Simulation summary

amorphous aluminum tantalum oxide (Al0.95Ta0.05O1.55)
functional: r²SCAN+rVV10
remark: a learned potential made the glass; this method failed its lab check; its conductivities tend to be low
Allen-Feldman thermal conductivity at 300 K: 1.40 W/(m K)
thermal diffusivity at 300 K: 0.572 mm²/s

amorphous Hf77Si23 oxynitride with 25% N
functional: r²SCAN+rVV10
remark: a learned potential made the glass; this method failed its lab check; its conductivities tend to be low
Allen-Feldman thermal conductivity at 300 K: 0.732 W/(m K)
thermal diffusivity at 300 K: 0.309 mm²/s

a-Se-Ge (37 at.% Ge, balance Se)
functional: r²SCAN+rVV10
remark: a learned potential made the glass; this method failed its lab check; its conductivities tend to be low
Allen-Feldman thermal conductivity at 300 K: 0.167 W/(m K)
thermal diffusivity at 300 K: 0.126 mm²/s

amorphous aluminum silicon oxide (Al0.78Si0.22O1.61)
functional: r²SCAN+rVV10
remark: a learned potential made the glass; this method failed its lab check; its conductivities tend to be low
Allen-Feldman thermal conductivity at 300 K: 1.36 W/(m K)
thermal diffusivity at 300 K: 0.582 mm²/s

amorphous B60C40 at 1.830 g/cm³
functional: r²SCAN+rVV10
remark: a learned potential made the glass; this method failed its lab check; its conductivities tend to be low
Allen-Feldman thermal conductivity at 300 K: 1.32 W/(m K)
thermal diffusivity at 300 K: 0.683 mm²/s

amorphous La38Nb34Hf28 oxide
functional: r²SCAN+rVV10
remark: a learned potential made the glass; this method failed its lab check; its conductivities tend to be low
Allen-Feldman thermal conductivity at 300 K: 0.735 W/(m K)
thermal diffusivity at 300 K: 0.323 mm²/s